First-principles data

When BTe [R-3m, rhombohedral] is calculated with r2SCAN with spin–orbit coupling, the undoped Seebeck coefficient with scattering by density of states (900 K) is 427 μV/K.

We ran DFT-HSE06 on Mo_i in cubic scandium(III) oxide [Ia-3, cubic] (remark: further charges may be stable) and found that its zero phonon line (hole capture at charge +2) is 2.91 eV, its relaxation energy (hole capture at charge +2) is 0.93 eV, its emission peak if radiative (hole capture at charge +2) is 1.98 eV and its emission width at 300 K (hole capture at charge +2) is 0.64 eV.

When ScHfCo4 [F-43m, cubic] is calculated with DFT-r2SCAN, the site moments (Sc) is -0.33 μB, the site moments (Hf) is -0.34 μB and the site moments (Co) is 1.41 μB.

We ran optB86b-vdW on SbTeS [C2/m, monoclinic] and found that its volume is 29.1 Å³ per atom.

We ran DFT-r2SCAN on V2Ni2Pd [P4/mbm] and found that its states at the Fermi level is 0.46 per eV per atom.

We ran sX-LDA on copper indium disulfide (CuInS2) [R3m, rhombohedral] and found that its computed band gap is 0.00 eV. Measurements on CuInS2 (chalcopyrite, I-42d) find a band gap of 1.53 eV (300 K).

We ran r2SCAN+U shifted to the HSE06 gap on Na2AgMnCl5 [Cmc21] and found that its refractive index at 589 nm (along a) is 1.73, its refractive index at 589 nm (along b) is 1.76 and its refractive index at 589 nm (along c) is 1.74.

When Sc2O2Se [Fddd, orthorhombic] is calculated with DFT-r2SCAN, the quadrupole coupling size (O) is 0.893 MHz, the highest NQR line (O) is 0.262 MHz, the field gradient Vzz (Se) is 7.71 ×10²¹ V/m² and the field gradient's asymmetry (Se) is 0.40.

We ran r2SCAN+rVV10 shifted to the HSE06 gap on Ca2YAgSe4 [P2/m, monoclinic] and found that its refractive index at 589 nm (at 51° from a) is 2.62, its refractive index at 589 nm (along b) is 2.65 and its refractive index at 589 nm (at 32° from c) is 2.68.

When LiCa4In3 [R-3m, rhombohedral] is calculated with DFT-r2SCAN, the bulk modulus is 33 GPa.

We ran DFT-r2SCAN on the (110) GeAs2O7 surface [P-1, triclinic] (half a plane of O termination above As) and found that its surface energy is 0.69 J/m².

We ran r2SCAN+rVV10 on BaAl4Se7 [Pc, monoclinic] and found that its electrons per atom (filled shells, Ba 5p) is 6.0, its band centre from the valence band top (filled shells, Ba 5p) is -12.84 eV, its electrons per atom (filled shells, Al 3p) is 1.7, its electrons per atom (filled shells, Se 4p) is 4.7 and its band centre from the valence band top (filled shells, Se 4p) is -2.02 eV.

When Ca3PtGe3 [C2/m, monoclinic] is calculated with DFT-r2SCAN, the states at Fermi level with spin-orbit coupling is 0.26 per eV per atom.

We ran DFT-r2SCAN on Pd2Sn3 [P6_3/mmc, hexagonal] ((10-10)-plane biaxial strain: -4.5%) and found that its computed band gap is 0.00 eV.

When NbSi4C5 [Imm2, orthorhombic] is calculated with PET-OMAD-S (machine-learned potential), the lowest optical phonon at the zone centre (negative if imaginary) is 139.3 cm⁻¹.

When TeP2O6F2 [P-3, trigonal] ((0001)-plane biaxial strain: +1%) is calculated with SevenNet-0+D3(BJ) (machine-learned potential), the energy relative to the unstrained cell is 0.239 meV/atom and the mean in-plane stress, positive in tension is 0.270 GPa.

We ran r2SCAN0 on LuCoH6 [R-3m, rhombohedral] (at the lattice parameters of LaCoH6) and found that its computed band gap is 3.69 eV.

We ran DFT-r2SCAN on Zr3NiN [Cmcm, orthorhombic] and found that its lowest optical phonon at the zone centre (negative if imaginary) is 105.5 cm⁻¹.

When Ti2Fe3Al [P6_3/mmc, hexagonal] is calculated with DFT-r2SCAN, the field gradient Vzz (Al) is -2.19 ×10²¹ V/m², the field gradient's asymmetry (Al) is 0.00, the quadrupole coupling size (Al) is 7.77 MHz and the highest NQR line (Al) is 2.33 MHz.

When the (0001) Ni18AlO38 surface [R-3, rhombohedral] (ISPIN = 1) is calculated with DFT-r2SCAN, the surface energy is 0.04 J/m².

When Gd5In3O [I4/mcm, tetragonal] is calculated with DFT-r2SCAN, the computed band gap is 0.00 eV.

We ran r2SCAN+rVV10 on a dilute S dopant in Sb4Te3 [R-3m, rhombohedral] (remark: it replaces Te) and found that its heat of solution at saturation is 0.30 eV and its change of volume is -8.8 Å³ per solute atom.

When La_Al-Si_Al in alpha-aluminium oxide [R-3c, rhombohedral] is calculated with DFT-HSE06 (remark: some electrons of La_Al–Si_Al(-3) may be the host's own), the net spin moment (charge -3) is 0 μB.

We ran HISS on the (100) Ti2Ni2Sn surface [P4_2/mnm, tetragonal] (slab thickness = 10.1 Å) and found that its computed band gap is 0.00 eV.

We ran r2SCAN+rVV10 on CsGdCdSe3 [Cmcm, orthorhombic] and found that its Neel temperature is 3.5 K, its mean field temperature is 8.6 K, its Curie Weiss temperature is -8.6 K, its magnon bandwidth is 0.63 meV and its fastest magnon speed is 0.35 km/s.

We ran DFT-r2SCAN on Ca3Cu2Al9 [Immm, orthorhombic] and found that its width of hyperbolic range is 0.00 eV and its mean interband ε2 from 800 to 2500 nm is 38.

We ran DFT-r2SCAN on LaCuSeS [Pmmn, orthorhombic] and found that its magnetic moment is 0.00 μB per atom.

When the (0001) surface plane of cobalt metatitanate (CoTiO3) [R-3, rhombohedral] (Co termination above 3 O) is calculated with r2SCAN+U, the outer atoms move out from slab middle (Co) is -0.54 Å.

We ran r2SCAN with HSE06 band edges on Sm on the Pt site in tetragonal BaSm2PtO5 [P4/mbm] and found that its zero phonon line (hole capture at charge 0) is 2.70 eV, its relaxation energy (hole capture at charge 0) is 1.40 eV, its mean phonon energy (hole capture at charge 0) is 55 meV, its lower bound on the Huang Rhys factor (hole capture at charge 0) is 25.5, its classical barrier to nonradiative capture (hole capture at charge 0) is 0.30 eV and its emission peak if radiative (hole capture at charge 0) is 1.30 eV.

We ran DFT-r2SCAN on Cu7Si [Fm-3m, cubic] and found that its superconducting temperature at other mu star (0.10) is 0.00 K and its superconducting temperature at other mu star (0.16) is 0.00 K.

When BiTeCl in bilayer form is calculated with r2SCAN+rVV10 (remark: this method failed a lab check: normal stiffness), the normal stiffness is 33.7 GPa/nm.

When the 99Ru Mössbauer spectrum of Li2PaRuO6 [R-3] is calculated with DFT-r2SCAN, the isomer shift against Ru metal (Ru) is 0.06 mm/s, the quadrupole coupling (Ru) is -0.03 mm/s, the field gradient Vzz (Ru) is -0.34 ×10²¹ V/m² and the field gradient's asymmetry (Ru) is 0.69.